| Compound | Symmetry | Method | Result |
|---|---|---|---|
| Na2TiTeO6 | R3 | HSE06 hybrid DFT | unit cell volume (hexagonal axes) 372.9 Å³; number of formula units Z 3 |
| Ba3AsN | P63/m, no. 176 | r2SCAN+rVV10 | volume of the unit cell 300.6 Å³; number of formula units Z 2 |
| Ti4Al3Si5 | Cm | r2SCAN meta-GGA | conventional cell volume 354.8 Å³; number of atoms in the cell 24 |
| V4Rh | C2/m, no. 12 | HSE06 hybrid DFT | cell volume 130.3 Å³; number of formula units Z 2 |
| Ru3Ir5P4 | P-43m, no. 215 | r2SCAN meta-GGA | volume of the conventional unit cell (Z = 1) 169.4 Å³; volume per atom 14.12 Å³ |
| MgZrNi3ZnSb3 | Cm, no. 8 | r2SCAN+rVV10 | volume of the unit cell (18 atoms) 325.6 Å³; volume per atom 18.09 Å³ |
| Cs2K2OAt2 | I4/mmm | r2SCAN+D3(BJ) | unit-cell volume 575.6 Å³; number of atoms in the cell 14 |
| LiO | C2/m, no. 12 | HISS | cell volume 69.50 Å³; number of atoms in the cell 8 |
| Hf2GaSi2 | C2/m, no. 12 | BEEF-vdW | unit cell volume 169.7 Å³; number of atoms in the cell 10; volume per atom 16.97 Å³ |
| Mg2PtAg2Pd | Pm | MACE-MPA-0 (machine-learned potential) | unit cell volume 101.5 Å³; number of atoms in the cell 6 |
| MgCd3S2Te2 | P3m1, no. 156 | PET-OMAD-S (machine-learned potential) | conventional cell volume 229.4 Å³; number of formula units Z 1 |
| orthorhombic PbO | - | r2SCAN+rVV10 | unit cell volume 153.7 Å³; number of atoms in the cell 8 |